compound, symmetry, method, result
BaUTeO6, P-31c, r²SCAN, electric field gradient Vzz at Te -6.09 ×10²¹ V/m²; (Vxx − Vyy)/Vzz at the Te site 0.00; electric field gradient Vzz at O 5.68 ×10²¹ V/m²; (Vxx − Vyy)/Vzz at the O site 0.10; modulus of the oxygen nuclear quadrupole coupling e²Qq/h 3.52 MHz; highest zero-field quadrupole resonance frequency of the O nuclei 1.05 MHz
W-Tc-Ir compound WTcIr2, Cmcm, r²SCAN, electric field gradient Vzz at W -10.0 ×10²¹ V/m²; (Vxx − Vyy)/Vzz at the W site 0.26; electric field gradient Vzz at Tc -5.42 ×10²¹ V/m²; (Vxx − Vyy)/Vzz at the Tc site 0.47; modulus of the technetium nuclear quadrupole coupling e²Qq/h 16.9 MHz; highest zero-field quadrupole resonance frequency of the Tc nuclei 2.77 MHz
BaAu2SnGe, P4/nmm, r²SCAN, electric field gradient Vzz at Ba 0.81 ×10²¹ V/m²; (Vxx − Vyy)/Vzz at the Ba site 0.00; modulus of the barium nuclear quadrupole coupling e²Qq/h 4.64 MHz; highest zero-field quadrupole resonance frequency of the Ba nuclei 2.32 MHz; electric field gradient Vzz at Sn 4.56 ×10²¹ V/m²; (Vxx − Vyy)/Vzz at the Sn site 0.00
Ca4AgZn, P4/mmm, r²SCAN, electric field gradient Vzz at Ag -1.53 ×10²¹ V/m²; (Vxx − Vyy)/Vzz at the Ag site 0.00; electric field gradient Vzz at Zn 0.16 ×10²¹ V/m²; (Vxx − Vyy)/Vzz at the Zn site 0.00; modulus of the zinc nuclear quadrupole coupling e²Qq/h 0.479 MHz; highest zero-field quadrupole resonance frequency of the Zn nuclei 0.144 MHz
cesium indium oxide (Cs3InO3), P21/c, r2SCAN+rVV10, electric field gradient Vzz at In 16.1 ×10²¹ V/m²; (Vxx − Vyy)/Vzz at the In site 0.26; modulus of the indium nuclear quadrupole coupling e²Qq/h 301 MHz; highest zero-field quadrupole resonance frequency of the In nuclei 49.9 MHz
yttrium nickel germanide (YNi2Ge), P63/mmc, r²SCAN, electric field gradient Vzz at Y -5.60 ×10²¹ V/m²; (Vxx − Vyy)/Vzz at the Y site 0.00; electric field gradient Vzz at Ni 1.56 ×10²¹ V/m²; (Vxx − Vyy)/Vzz at the Ni site 0.00; modulus of the nickel nuclear quadrupole coupling e²Qq/h 6.13 MHz; highest zero-field quadrupole resonance frequency of the Ni nuclei 3.06 MHz